First-principles data

Calculations on intermetallic Co$_5$Pt in Cmmm with r²SCAN yield a volume-normalized absorption cross section of a small nanosphere in water (400–700 nm) of 13 μm²/μm³ and a volume-normalized absorption cross section of a small nanosphere in water (700–1350 nm) of 3.4 μm²/μm³.
Calculations on intermetallic Cu$_3$Ag in P2$_1$/m with r²SCAN yield a volume-normalized absorption cross section of a small nanosphere in water (400–700 nm) of 31 μm²/μm³ and a volume-normalized absorption cross section of a small nanosphere in water (700–1350 nm) of 0.81 μm²/μm³.
With r²SCAN, we obtain for scandium platinum antimonide (ScPt$_6$Sb) in P4/mmm a volume-normalized absorption cross section of a small nanosphere in water (400–700 nm) of 8.9 μm²/μm³ and a volume-normalized absorption cross section of a small nanosphere in water (700–1350 nm) of 3.0 μm²/μm³.
Calculations on Pd$_3$BaAsP in Cmcm with r²SCAN yield a volume-normalized absorption cross section of a small nanosphere in water (400–700 nm) of 18 μm²/μm³ and a volume-normalized absorption cross section of a small nanosphere in water (700–1350 nm) of 8.5 μm²/μm³.
Calculations on intermetallic Ca$_2$Cu in C2/m with r²SCAN yield a volume-normalized absorption cross section of a small nanosphere in water (400–700 nm) of 55 μm²/μm³ and a volume-normalized absorption cross section of a small nanosphere in water (700–1350 nm) of 4.7 μm²/μm³.
With r²SCAN, we obtain for Ta5AlB2 in I4/mcm a volume-normalized absorption cross section of a small nanosphere in water (400–700 nm) of 13 μm²/μm³ and a volume-normalized absorption cross section of a small nanosphere in water (700–1350 nm) of 5.3 μm²/μm³.
Calculations on intermetallic TiCr$_4$Al in F$\bar{4}$3m with r²SCAN yield a volume-normalized absorption cross section of a small nanosphere in water (400–700 nm) of 11 μm²/μm³ and a volume-normalized absorption cross section of a small nanosphere in water (700–1350 nm) of 2.7 μm²/μm³.
Calculations on intermetallic Pd$_9$CuBi$_2$ in P4/mmm with r²SCAN yield a volume-normalized absorption cross section of a small nanosphere in water (400–700 nm) of 13 μm²/μm³ and a volume-normalized absorption cross section of a small nanosphere in water (700–1350 nm) of 3.1 μm²/μm³.